Simulation summary

r2SCAN+rVV10 run on indium bismuth arsenide (In₄BiAs₃) [P-43m, No. 215] finished: total magnetic moment = 0.00 μB/formula unit
HSE06 run on cobalt platinum hydride (CoPtH₆) [R-3, No. 148] (remark: another spin order may be lower) finished: total magnetic moment = 1.00 μB/formula unit
r2SCAN run on Nd₁₄Ti₁₅O₃₉S₁₂ [Cmm2, No. 35] (remark: 4f moments left out) finished: total spin moment per formula unit = 0.00 μB
r2SCAN run on platinum boride (Pt₂B) [Pnnm, No. 58] finished: magnetic moment = 0.00 μB per formula unit
PBEsol run on SmAg₂Zn intermetallic [C2/c, No. 15] (remark: another spin order may be lower) finished: total magnetic moment = 5.92 μB per formula unit
r2SCAN+rVV10 run on MgRuRhSb [P4/nmm] finished: total magnetic moment = 0.00 μB per formula unit
r2SCAN+rVV10 run on Lu₃Pd₄ intermetallic [I4/mmm, No. 139] finished: total spin moment = 0.00 μB per formula unit
r2SCAN run on barium gadolinium telluride (BaGd₂Te₃) [C2/m, No. 12] finished: total spin moment = 0.00 μB/formula unit
r2SCAN run on lanthanum beryllium nitride (LaBe₂N₂) [I4/mcm, No. 140] finished: magnetic moment per formula unit = 0.00 μB
v2-sregTM run on Fe₃In intermetallic [Pm-3n, No. 223] (remark: another spin order may be lower) finished: magnetic moment = 7.39 μB/formula unit
r2SCAN run on strontium lead iron oxide (SrPbFe₄O₈) [P31m, No. 157] finished: total spin moment = 0.00 μB/formula unit
r2SCAN run on europium palladium phosphide (EuPdP) [P6₃/mmc, No. 194] finished: magnetic moment = 6.67 μB per formula unit
PBE run on cobalt tantalum nitride (CoTaN₂) [P-6m2, No. 187] (remark: another spin order may be lower) finished: net moment m per formula unit = 2.52 μB
r2SCAN run on ThIrAl intermetallic [Pnma, No. 62] finished: net moment m per formula unit = 0.00 μB
r2SCAN run on SbPO₄ [P2₁/m, No. 11] finished: magnetic moment = 0.00 μB/formula unit
r2SCAN run on Sr₂RhAl₂ intermetallic [R-3m, No. 166] finished: total magnetic moment = 0.00 μB/formula unit
r2SCAN run on strontium copper cobalt nitride (Sr₂CuCoN₂) [Pmmm, No. 47] finished: total magnetic moment = 0.00 μB/formula unit
MS2 run on hexagonal TaSi₂ finished: total spin moment = 0.00 μB per formula unit
r2SCAN run on ScPt₂Al intermetallic [Pnma, No. 62] finished: magnetic moment = 0.00 μB per formula unit
PBE+U run on rutile-type NiF₂ (remark: not the ground state) finished: net moment m per formula unit = 2.00 μB
r2SCAN run on YAgS2 [Pnma] finished: net magnetic moment = 0.00 μB per formula unit
r2SCANh run on TiAu₂ intermetallic [I4/mmm, No. 139] (remark: in its own antiferromagnetic order) finished: total spin moment = 0.00 μB per formula unit
PBE run on LaAu intermetallic [Pm-3m, No. 221] finished: net magnetic moment = 0.00 μB/formula unit
r2SCAN run on La3BeCN2 [P4/mmm] finished: net moment m per formula unit = 0.00 μB